Computed values

- beta-Li3TaO4 [C2/c], interstitial O: r2SCAN with HSE06 band edges (2+/+) level relative to the valence band maximum 0.43 eV, (2+/+) level's depth below the conduction band minimum 5.78 eV, (+/0) level relative to the valence band maximum 1.27 eV, (+/0) level's depth below the conduction band minimum 4.94 eV, (0/2-) level relative to the valence band maximum 3.87 eV, (0/2-) level's depth below the conduction band minimum 2.34 eV
- monoclinic HfO<sub>2</sub>, Y–Al defect pair (Y<sub>Hf</sub>–Al<sub>Hf</sub>): HSE06 (remark: the host may rearrange around Al_Hf–Y_Hf(0)) (0/2-) level relative to the valence band maximum 1.47 eV, (0/2-) level's depth below the conduction band minimum 4.22 eV
- TiMg<sub>3</sub>BaN<sub>4</sub> [Cm], Al on the Ti site (Al<sub>Ti</sub>): HSE06 (remark: further charges may be stable) (0/-) level relative to the valence band maximum 0.45 eV, (0/-) level's depth below the conduction band minimum 2.88 eV
- IrSbTe [P2<sub>1</sub>3], I on the Te site (I<sub>Te</sub>): DD-RSH-CAM (remark: further charges may be stable) (+/0) level relative to the valence band maximum 1.01 eV, (+/0) level's depth below the conduction band minimum 0.03 eV
- Mg<sub>2</sub>SrSb<sub>2</sub> [P-3m1], Sb vacancy defect (Vac<sub>Sb</sub>): HSE06 (remark: further charges may be stable) (2+/+) level relative to the valence band maximum 0.12 eV, (2+/+) level's depth below the conduction band minimum 1.37 eV, (+/0) level relative to the valence band maximum 1.48 eV, (+/0) level's depth below the conduction band minimum 0.02 eV
- PbSe2 [Pa-3], interstitial H: r2SCAN+rVV10 with HSE06 band edges (0/-) level relative to the valence band maximum 0.01 eV, (0/-) level's depth below the conduction band minimum 0.91 eV
- DyH<sub>6</sub>P<sub>3</sub>O<sub>6</sub> [C2/m], H vacancy defect (Vac<sub>H</sub>), Wyckoff position 8j (0.24, 0.19, 0.87): HSE06 (remark: By its imaginary polar vibration the perfect crystal would distort at 0 K, and these numbers are for the undistorted form; 4f levels left out) (+/0) level relative to the valence band maximum 3.03 eV, (+/0) level's depth below the conduction band minimum 3.70 eV, (0/-) level relative to the valence band maximum 3.87 eV, (0/-) level's depth below the conduction band minimum 2.86 eV
- Zr<sub>2</sub>HfCa<sub>3</sub>N<sub>6</sub> [C2/m], Al on the Zr site (Al<sub>Zr</sub>): r2SCAN with HSE06 band edges (3+/-) level relative to the valence band maximum 0.23 eV, (3+/-) level's depth below the conduction band minimum 1.18 eV
- PbFCl-type SrClF, interstitial H (H<sub>i</sub>): DD-RSH-CAM (+/-) level relative to the valence band maximum 5.91 eV, (+/-) level's depth below the conduction band minimum 3.50 eV
- β-TaON [P21/c], F on O's site: HSE06 (+/0) level relative to the valence band maximum 3.13 eV, (+/0) level's depth below the conduction band minimum 0.02 eV
- triclinic Mo<sub>2</sub>Ag<sub>2</sub>O<sub>7</sub>, Nb on the Mo site (Nb<sub>Mo</sub>), Wyckoff position 2i (0.24, 0.73, 0.04): DD-RSH-CAM (+/0) level relative to the valence band maximum 0.99 eV, (+/0) level's depth below the conduction band minimum 3.08 eV, (0/-) level relative to the valence band maximum 1.21 eV, (0/-) level's depth below the conduction band minimum 2.85 eV
- Al<sub>2</sub>CaO<sub>4</sub> [P2<sub>1</sub>/c], Mg on the Al site (Mg<sub>Al</sub>), 4e site (0.3, 0.1, 0.89): HSE06 (+/0) level relative to the valence band maximum 1.19 eV, (+/0) level's depth below the conduction band minimum 5.07 eV, (0/-) level relative to the valence band maximum 1.48 eV, (0/-) level's depth below the conduction band minimum 4.78 eV
- alpha-quartz GeO2 [P3121], vacancy of O next to interstitial H: r2SCAN (remark: v_O–H_i(+3) may not be converged) (3+/+) level relative to the valence band maximum 1.13 eV
- tetragonal zircon BiVO4 [I41/amd], Mo on V's site: r2SCAN with HSE06 band edges (remark: further charges may be stable) (+/0) level relative to the valence band maximum 3.06 eV, (+/0) level's depth below the conduction band minimum 0.68 eV
- BiBaSbO<sub>6</sub> [P-31c], Sn on the Bi site (Sn<sub>Bi</sub>): r2SCAN with HSE06 band edges (remark: further charges may be stable) (0/-) level relative to the valence band maximum 1.72 eV, (0/-) level's depth below the conduction band minimum 1.64 eV
- Zn<sub>2</sub>CaAs<sub>2</sub> [P-3m1], Co on the Zn site (Co<sub>Zn</sub>): HSE06 (0/-) level relative to the valence band maximum 0.64 eV, (0/-) level's depth below the conduction band minimum 0.64 eV
- Al<sub>3</sub>Sr<sub>3</sub>Ge<sub>2</sub>SbO<sub>14</sub> [P321], O vacancy defect (Vac<sub>O</sub>), 2d site at (1/3, 2/3, 0.82): DD-RSH-CAM (remark: further charges may be stable) (2+/0) level relative to the valence band maximum 3.95 eV, (2+/0) level's depth below the conduction band minimum 3.65 eV
- Ba<sub>4</sub>Sb<sub>6</sub>O<sub>19</sub> [I23], O vacancy defect (Vac<sub>O</sub>), 2a site at (0, 0, 0): DD-RSH-CAM (remark: further charges may be stable) (2+/+) level relative to the valence band maximum 4.07 eV, (2+/+) level's depth below the conduction band minimum 0.21 eV, (+/0) level relative to the valence band maximum 4.23 eV, (+/0) level's depth below the conduction band minimum 0.05 eV
- Ti<sub>2</sub>In<sub>2</sub>O<sub>7</sub> [C2/m], native Ti interstitial (Ti<sub>i</sub>): DD-RSH-CAM (4+/3+) level relative to the valence band maximum 3.09 eV, (4+/3+) level's depth below the conduction band minimum 3.06 eV, (+/0) level relative to the valence band maximum 5.25 eV
- 4H-SiC [P6<sub>3</sub>mc], In on the C site (In<sub>C</sub>), 2b site (1/3, 2/3, 0.44): r2SCAN with HSE06 band edges (remark: further charges may be stable) (0/-) level relative to the valence band maximum 2.23 eV, (0/-) level's depth below the conduction band minimum 0.91 eV
- GaCu<sub>2</sub>BS<sub>4</sub> [I-4], N on the S site (N<sub>S</sub>): r2SCAN with HSE06 band edges (remark: further charges may be stable) (0/-) level relative to the valence band maximum 0.50 eV, (0/-) level's depth below the conduction band minimum 2.58 eV
- wurtzite ZnO [P63mc], Ag on Zn's site next to Mg on Zn's site: PBE0 (+/0) level relative to the valence band maximum 0.63 eV, (0/-) level relative to the valence band maximum 1.48 eV
- C-type Sc<sub>2</sub>O<sub>3</sub>, O vacancy defect (Vac<sub>O</sub>): HSE06 (-/2-) level relative to the valence band maximum 5.66 eV, (-/2-) level's depth below the conduction band minimum 0.06 eV
- Ba3Bi2(PO4)4 [C2/c], Ba on Bi's site: HSE06 (remark: further charges may be stable) (0/-) level relative to the valence band maximum 0.69 eV, (0/-) level's depth below the conduction band minimum 4.84 eV